DFT results

When monoclinic Al<sub>2</sub>V<sub>2</sub>O<sub>7</sub> [C2/c, #15] is calculated with MGGAC, the magnetic moment is 2.00 μB/formula unit.

When cubic Pd<sub>3</sub>AgSe [Pa-3, #205] is calculated with DFT-r2SCAN, the magnetic moment is 0.00 μB/formula unit.

We ran DFT-r2SCAN on Ti4Al3C2 [P3m1] (remark: the magnetic order is undecided) and found that its magnetic moment is 0.39 μB/formula unit.

When tetragonal Sr<sub>12</sub>Al<sub>14</sub>O<sub>33</sub> (S12A7) [I-4, #82] is calculated with PBE0, the magnetic moment is 0.00 μB/formula unit.

We ran DFT-r2SCAN on orthorhombic Sc<sub>5</sub>In [Cmmm, #65] and found that its magnetic moment is 0.00 μB/formula unit.

When orthorhombic Y<sub>12</sub>Co<sub>5</sub>Ag [Immm, #71] is calculated with DFT-r2SCAN, the magnetic moment is 0.00 μB/formula unit.

We ran r2SCAN+rVV10 on monoclinic Sr<sub>3</sub>Bi<sub>3</sub>Ge<sub>3</sub>(OH)<sub>2</sub>Se<sub>9</sub>F [C2/m, #12] and found that its magnetic moment is 0.00 μB/formula unit.

We ran DFT-r2SCAN on TlMnO4 [Pnma] and found that its magnetic moment is 0.00 μB/formula unit.

When Hf2ReRu3Si2 [Pn-3m] is calculated with DFT-PBE, the magnetic moment is 0.00 μB/formula unit.

When monoclinic Sr<sub>2</sub>BeN<sub>2</sub> [C2/m, #12] is calculated with DFT-r2SCAN, the magnetic moment is 0.00 μB/formula unit.

When tetragonal Sc<sub>3</sub>Cu<sub>4</sub> [I4/mmm, #139] is calculated with DFT-HSE06 (remark: other calculations of this phase find no net moment), the magnetic moment is 1.01 μB/formula unit.

When rhombohedral Fe<sub>3</sub>CoNi [R3m, #160] is calculated with DFT-r2SCAN (remark: not the ground state), the magnetic moment is 10.50 μB/formula unit.